Within r2SCAN + SOC, CoFeTi6 (I4/mmm) is found to have a m_orb(Co) for M ∥ c of 0.040 Bohr magnetons and a m_L(Co) with spins along the a direction of 0.041 Bohr magnetons. Within r2SCAN + SOC, V2TiSe4 (Fdd2) is found to have a m_L(V) with spins along the a direction of -0.018 Bohr magnetons and a m_orb(V) for M ∥ c of -0.014 Bohr magnetons. Ni3Fe2La (P6/mmm) was studied in r2SCAN + SOC, where its m_orb(Fe) for M ∥ c equals 0.034 Bohr magnetons, its m_orb(Ni) for M ∥ c equals 0.042 Bohr magnetons and its m_L(Ni) with spins along the a direction equals 0.045 Bohr magnetons. Within r2SCAN + SOC, IrNi9Co2 (P4/mmm) is found to have a m_orb(Co) for M ∥ c of 0.072 Bohr magnetons and a m_L(Co) with spins along the a direction of 0.075 Bohr magnetons. Within r2SCAN + SOC, Mo4Cr (I4/m) is found to have a m_orb(Mo) for M ∥ c of -0.005 Bohr magnetons and a m_L(Mo) with spins along the a direction of -0.005 Bohr magnetons. Within r2SCAN + SOC, Gd2GeI2 (P-3m1) is found to have a m_L(Gd) with spins along the a direction of 0.008 Bohr magnetons. Within r2SCAN + SOC, Fe2CoInN (P4/mmm) is found to have a m_L(N) with spins along the a direction of 0.004 Bohr magnetons. Within r2SCAN + SOC, Cr2ScB6 (P6/mmm) is found to have a m_orb(Sc) for M ∥ c of -0.002 Bohr magnetons and a m_L(Sc) with spins along the a direction of -0.002 Bohr magnetons.